{"formula": "Ba₂MgIn₂P₄", "sg": "C2/m", "xc": "r2SCAN+rVV10", "DOS effective mass md* of the conduction band [m₀]": 0.75, "CB effective density of states at 300 K [cm^-3]": 1.6e+19, "energy offset of the second conduction band from the first [eV]": 0.31, "effective mass of a hole (m*h) [m₀]": 0.66, "mdh* [m₀]": 2.7, "hole effective density of states (Nv) at 300 K [cm^-3]": 1.1e+20}
{"formula": "La₂ZnMoO₆", "sg": "P-1", "xc": "r2SCAN+U", "DOS effective mass md* of the conduction band [m₀]": 10, "CB effective density of states at 300 K [cm^-3]": 8.3e+20, "CB1–CB2 separation within the CBM spin channel [eV]": 0.90, "effective mass of a hole (m*h) [m₀]": 6.7, "mdh* [m₀]": 10, "hole effective density of states (Nv) at 300 K [cm^-3]": 8.5e+20}
{"formula": "Pb₃MgCl₈", "sg": "R-3m", "xc": "r2SCAN+rVV10", "DOS effective mass md* of the conduction band [m₀]": 1.8, "CB effective density of states at 300 K [cm^-3]": 5.9e+19, "energy offset of the second conduction band from the first [eV]": 0.47, "effective mass of a hole (m*h) [m₀]": 1.9, "mdh* [m₀]": 4.5, "hole effective density of states (Nv) at 300 K [cm^-3]": 2.4e+20}
{"formula": "CaCuF5", "sg": "P21/c", "xc": "r2SCAN meta-GGA", "DOS effective mass md* of the conduction band [m₀]": 12, "CB effective density of states at 300 K [cm^-3]": 9.9e+20, "CB1–CB2 separation within the CBM spin channel [eV]": 0.00, "effective mass of a hole (m*h) [m₀]": 13, "mdh* [m₀]": 13, "hole effective density of states (Nv) at 300 K [cm^-3]": 1.2e+21}
{"formula": "Tl₂FeF₅", "sg": "P4/mmm", "xc": "r2SCAN+U", "DOS effective mass md* of the conduction band [m₀]": 49, "CB effective density of states at 300 K [cm^-3]": 8.6e+21, "CB1–CB2 separation within the CBM spin channel [eV]": 0.00, "effective mass of a hole (m*h) [m₀]": 1.1, "mdh* [m₀]": 1.4, "hole effective density of states (Nv) at 300 K [cm^-3]": 4e+19}
{"formula": "NaHg₂TcO₄", "sg": "I-4m2", "xc": "r2SCAN+rVV10", "DOS effective mass md* of the conduction band [m₀]": 17, "CB effective density of states at 300 K [cm^-3]": 1.8e+21, "energy offset of the second conduction band from the first [eV]": 0.00, "effective mass of a hole (m*h) [m₀]": 0.66, "mdh* [m₀]": 0.64, "hole effective density of states (Nv) at 300 K [cm^-3]": 1.3e+19}
{"formula": "LiAgSe", "sg": "Fddd", "xc": "r2SCAN meta-GGA", "DOS effective mass md* of the conduction band [m₀]": 0.31, "CB effective density of states at 300 K [cm^-3]": 4.4e+18, "energy offset of the second conduction band from the first [eV]": 0.10, "effective mass of a hole (m*h) [m₀]": 0.62, "mdh* [m₀]": 1.4, "hole effective density of states (Nv) at 300 K [cm^-3]": 4.2e+19}
{"formula": "C₅H₅Cs", "sg": "Pnma", "xc": "r2SCAN+rVV10", "DOS effective mass md* of the conduction band [m₀]": 1.8, "CB effective density of states at 300 K [cm^-3]": 5.9e+19, "energy offset of the second conduction band from the first [eV]": 0.02, "effective mass of a hole (m*h) [m₀]": 6.3, "mdh* [m₀]": 17, "hole effective density of states (Nv) at 300 K [cm^-3]": 1.8e+21}